Computed values

When Pb2Zn2S3Te in R3m is calculated with LDA, the cell volume per atom is 25.9 Å3/atom.
When Ca2Pd3Al in R-3m is calculated with r2SCAN, the PDOS(EF) of calcium 3d orbitals per eV per atom of Ca is 0.23, the PDOS(EF) of palladium 4d orbitals per eV per atom of Pd is 0.17 and the PDOS(EF) of aluminum 3p orbitals per eV per atom of Al is 0.74.
We ran r2SCAN on Ba2Mg12Al7 in No. 147 and found that its bare plasma frequency ωpl is 3.27 eV, its root-mean-square Fermi velocity is 4.62 ×10⁵ m/s, its bulk resistivity × electron mean free path is 23.0 ×10⁻¹⁶ Ω m², its lowest Drude plasma frequency is 2.82 eV, its largest principal value of ωp is 4.02 eV and its ρλ along the most favorable axis is 16.0 ×10⁻¹⁶ Ω m².
We ran r2SCAN on ScNi5Al4 in No. 123 and found that its zz component of the Sc electric-field-gradient tensor in its principal axis system is -3.18 ×10²¹ V/m², its asymmetry parameter η of the Sc EFG tensor is 0.00, its unsigned quadrupole coupling constant (QCC) of Sc is 16.9 MHz and its highest zero-field quadrupole resonance frequency of the Sc nuclei is 3.63 MHz.
When hatchite (TlAgPbAs2S5) is calculated with r2SCAN+rVV10, the computed minimum direct band gap is 1.84 eV and the bandgap calculated with spin–orbit coupling (SOC) is 1.54 eV.
We ran r2SCAN with HSE06 band edges on a hydrogen interstitial in Cu2CdGeTeS3 in No. 8 and found that its (+/0) donor level above the valence band is 0.86 eV and its (+/0) donor level below the conduction band is 0.34 eV.
We ran r2SCAN+rVV10 on MgGa2Te2Se2 in C2 and found that its energy above hull (E_hull) is 36 meV/atom, its E_coh is 3.35 eV atom⁻¹, its mass density is 4.80 g/cc and its spin-orbit-corrected formation energy per atom is -0.731 eV atom⁻¹.
We ran r2SCAN on YZrCu4 in No. 47 and found that its unscreened Drude plasma energy is 4.59 eV, its minimum unscreened plasma energy over polarizations is 4.41 eV, its lowest volume plasmon energy Ep is 13.20 eV, its quasi-static Q_LSPR (−ε1/ε2) at 633 nm is 1.2, its solar absorptance of an opaque sample is 32 % and its daylight transmittance of a 10 nm film is 38 %.
When SrMg2InSi in No. 107 is calculated with r2SCAN, the ⟨q_Bader⟩(Sr) is 1.37 e, the ⟨q_Bader⟩(Mg) is 1.43 e, the ⟨q_Bader⟩(In) is -1.92 e and the ⟨q_Bader⟩(Si) is -2.31 e.
When MgCd4Se5 in No. 82 is calculated with phonons at Γ and the response to a field (r2SCAN+rVV10), the AMSET input static dielectric constant ε0 is 9.0 and the effective POP energy is 26 meV.
When MgGa2SiAs4 in No. 121 is calculated with HSE06, the computed energy band gap is 1.61 eV.
When a film of CoAl(110) (Pm-3m) on Bi2Se3(0001) (R-3m) is calculated with r2SCAN+rVV10 with HSE06 band edges (remark: this method failed a lab check: a barrier's change between two metals on one substrate), the p-SBH is 0.87 eV.